First-principles data

Y<sub>4</sub>AuTeS<sub>2</sub> in P2/m, #10 by r2SCAN -> states at Fermi level with spin-orbit coupling 0.46 per eV per atom
SrYPt<sub>2</sub> in P4/mmm, #123 by r2SCAN -> states at Fermi level with spin-orbit coupling 0.45 per eV per atom
Sc<sub>4</sub>Ni<sub>2</sub>IrZn in R-3m, #166 by r2SCAN -> states at Fermi level with spin-orbit coupling 0.58 per eV per atom, cohesive energy with spin-orbit coupling 4.75 eV/atom
Ta<sub>3</sub>GeN in Cmcm, #63 by r2SCAN -> states at Fermi level with spin-orbit coupling 0.36 per eV per atom
Fe<sub>2</sub>IrPt in Cmmm, #65 by r2SCAN -> states at Fermi level with spin-orbit coupling 0.49 per eV per atom, cohesive energy with spin-orbit coupling 5.43 eV/atom
Co<sub>2</sub>Ni<sub>2</sub>Pt in C2/m, #12 by r2SCAN -> states at Fermi level with spin-orbit coupling 0.94 per eV per atom, cohesive energy with spin-orbit coupling 4.76 eV/atom
ScHf<sub>2</sub>Co<sub>4</sub>Si<sub>4</sub> in Immm, #71 by r2SCAN -> states at Fermi level with spin-orbit coupling 0.45 per eV per atom, cohesive energy with spin-orbit coupling 5.58 eV/atom
La4RuSn8 in Pmm2 by r2SCAN -> states at Fermi level with spin-orbit coupling 0.63 per eV per atom
La3SbTe2 in C2/c by r2SCAN+rVV10 -> states at Fermi level with spin-orbit coupling 0.52 per eV per atom
Hf<sub>2</sub>Ru<sub>5</sub>AlB<sub>2</sub> in P4/mbm, #127 by r2SCAN -> states at Fermi level with spin-orbit coupling 0.55 per eV per atom, cohesive energy with spin-orbit coupling 6.61 eV/atom
FePt<sub>14</sub>Ga in Amm2, #38 by r2SCAN -> states at Fermi level with spin-orbit coupling 0.90 per eV per atom
Ta<sub>4</sub>VGe<sub>3</sub> in I4/mcm, #140 by r2SCAN -> states at Fermi level with spin-orbit coupling 0.37 per eV per atom